Simulation summary

- Hf2SnN MAX phase (P63/mmc), (20-21) surface: DFT-r2SCAN surface energy per unit area 1.40 J/m^2
- Er2TeSe2(011) slab (#71): r²SCAN+rVV10 surface energy per unit area 0.49 J/m^2
- CaNd3Ru4O12(10-1) slab (#6): DFT-r2SCAN surface energy per unit area 1.65 J/m^2
- Er4MgCo(111) slab (#216), without spin polarization: DFT-r2SCAN surface energy per unit area 1.07 J/m^2
- Ca3Cu4Si4(001) slab (#71): DFT-r2SCAN surface energy per unit area 1.20 J/m^2
- BaHg2(AsO4)2 (P-1), (100) surface: DFT-r2SCAN surface energy per unit area 0.46 J/m^2
- X2-YSO(10-1) slab (#15): DFT-r2SCAN surface energy per unit area 1.10 J/m^2
- Rh2HfIn(213) slab (#139): DFT-r2SCAN surface energy per unit area 1.90 J/m^2